DFT results

Q: What does DFT-r2SCAN give for LuTeO$_3$Br [Pnma]?
A: The computed band gap is 4.06 eV.

Q: What does DFT-HSE06 give for CuSr$_2$ [I4/mmm]?
A: The computed band gap is 0.00 eV.

Task: estimate the DFT-HSE06 result for TlRb$_4$Cl$_5$ [I4/m].
Answer: computed band gap 5.08 eV

Task: estimate the HISS result for C$_{22}$H$_8$S$_6$ [P$\bar{1}$] (at 0.5 gigapascals).
Answer: computed band gap 1.38 eV

Task: estimate the DFT-r2SCAN result for Au$_2$PtSc$_8$ [C2/m].
Answer: computed band gap 0.00 eV

Task: estimate the DFT-HSE06 result for Ir$_2$Ni$_5$Fe [Pbam].
Answer: computed band gap 0.00 eV

Task: estimate the DFT-r2SCAN result for Pb3Si4C5 [P3m1].
Answer: computed band gap 0.00 eV

Q: What does r2SCAN-L give for cubic ferrous disulfide?
A: The computed band gap is 0.64 eV.

Q: What does DFT-HSE06 give for GaCsS$_2$-mC16?
A: The computed band gap is 4.30 eV.

Q: What does HISS+SOC give for a (11$\bar{2}$0)-oriented surface of Ga$_2$In$_2$PSb$_3$ [P3m1] (thickness t = 6.5 Å)?
A: The computed band gap is 1.24 eV.

Q: What does DFT-HSE06 give for zirconium orthogermanate [P4/nbm] ((001) biaxial strain, ε = +1%)?
A: The computed band gap is 5.32 eV.

Task: estimate the DFT-HSE06 result for Zn$_3$Ag$_3$Pd$_2$CoSc$_3$ [Imm2].
Answer: computed band gap 0.00 eV

Q: What does HSEsol give for Ga$_2$ZnCoLa [I$\bar{4}$m2]?
A: The computed band gap is 0.00 eV.

Q: What does MS1 give for a (101) film of Mg4GaSn (about 11 Å thick ({111} on the underlying cubic axes), with Cd for the outermost Mg)?
A: The computed band gap is 0.00 eV.

Q: What does r2SCAN+rVV10 give for ordered CdTe$_{0.75}$S$_{0.25}$ [Pmn2$_1$]?
A: The computed band gap is 1.22 eV.

Task: estimate the DFT-r2SCAN result for BiV$_3$Zr$_2$ [P6$_3$/mmc].
Answer: computed band gap 0.00 eV

Task: estimate the r2SCAN+rVV10 result for Ag12TcAs3Se16 [Cm].
Answer: computed band gap 0.21 eV

Q: What does DFT-r2SCAN give for Rh$_4$CaB [P6/mmm]?
A: The computed band gap is 0.00 eV.

Q: What does BEEF-vdW give for NiPt$_4$Fe$_5$ [P4/mmm] (+1.5% [001] uniaxial strain)?
A: The computed band gap is 0.00 eV.

Task: estimate the DFT-HSE06 result for D03 triiron silicide (-2.4% [110] uniaxial strain).
Answer: computed band gap 0.00 eV
When unstrained Fe3Si (Fm-3m) is measured, the band gap is 0 eV (metallic, no gap).

Task: estimate the DFT-HSE06 result for FeSeO$_4$F [P$\bar{1}$].
Answer: computed band gap 4.01 eV

Task: estimate the DFT-HSE06 result for Sn$_7$AgGe$_{16}$O$_{48}$ [C2].
Answer: computed band gap 1.78 eV

Q: What does DFT-HSE06 give for Mg$_3$Cs$_2$F$_8$ [C2/m]?
A: The computed band gap is 7.99 eV.

Task: estimate the DFT-PBEsol result for a (10$\bar{1}$0)-oriented surface of 4H-carborundum (H-capped slab of thickness 10.7 Å).
Answer: computed band gap 2.45 eV
In the lab, bulk SiC (4H, P63mc) shows a band gap of 3.1 eV (298 K).